Within HISS, In<sub>2</sub>Al<sub>3</sub>AsSb<sub>4</sub> (space group R3m, No. 160) is found to have a cell volume V (hexagonal axes, 30 atoms) of 892.8 Å³.
Within r²SCAN+SOC, TiNbCAs (space group P6<sub>3</sub>mc, No. 186) is found to have a cell volume V of 110.2 Å³ and a number of formula units Z of 2.
Zr2Cr3Ir (space group R-3m) was studied in DFT-HSE06, where its cell volume V (hexagonal axes) equals 272.0 Å³ and its number of atoms in the cell equals 18.
Within DFT-PBEsol, Ga<sub>3</sub>B<sub>2</sub>As<sub>4</sub>Sb (space group Imm2, No. 44) is found to have a cell volume V of 392.7 Å³ and a number of formula units Z of 2.
Within DFT-r2SCAN, RhHf<sub>7</sub>O<sub>16</sub> (space group P1, No. 1) is found to have a cell volume V (Z = 1) of 267.8 Å³.
Within DFT-r2SCAN, SnSi<sub>4</sub>C<sub>3</sub>Ge<sub>2</sub> (space group P3m1, No. 156) is found to have a cell volume V (Z = 1) of 147.0 Å³ and a volume per atom of 14.70 Å³.
Within DFT-HSE06, Mg<sub>2</sub>CdZn<sub>2</sub>Se<sub>5</sub> (space group Imm2, No. 44) is found to have a cell volume V of 510.7 Å³, a number of formula units Z of 2 and a volume per atom of 25.54 Å³.
Within DFT-PBEsol, Ba<sub>2</sub>YBiO<sub>6</sub> (space group P4/mmm, No. 123) is found to have a cell volume V (10 atoms) of 158.7 Å³.
Within PET-OMat-S (machine-learned potential), MgZrRuAg (space group P4mm, No. 99) is found to have a cell volume V (Z = 1) of 73.23 Å³.
InS (space group Fmm2, No. 42) was studied in r²SCAN+D3(BJ), where its cell volume V (Z = 8) equals 428.3 Å³ and its volume per atom equals 26.77 Å³.
Within MS1, Nb<sub>5</sub>Ir (space group Cmmm, No. 65) is found to have a cell volume V (Z = 2) of 203.7 Å³.
Within DFT-r2SCAN, LaAu<sub>4</sub>Ga<sub>2</sub>Al (space group R-3m, No. 166) is found to have a cell volume V (hexagonal axes) of 470.4 Å³ and a number of atoms in the cell of 24.
Within DFT-PBE, Lu2Mn17C3 (space group R-3m) is found to have a cell volume V (hexagonal axes, Z = 3) of 780.1 Å³ and a volume per atom of 11.82 Å³.
Within DFT-r2SCAN, La<sub>4</sub>Ta<sub>2</sub>O<sub>11</sub> (space group P4<sub>2</sub>/n, No. 86) is found to have a cell volume V of 1002 Å³ and a number of formula units Z of 4.
Li<sub>2</sub>Fe<sub>2</sub>Cl<sub>7</sub> (space group C2/m, No. 12) was studied in r²SCAN+U+rVV10, where its cell volume V equals 646.6 Å³ and its number of formula units Z equals 2.
SrCaNd<sub>2</sub>Co<sub>4</sub> (space group Pm, No. 6) was studied in DFT-r2SCAN, where its cell volume V (8 atoms) equals 208.9 Å³.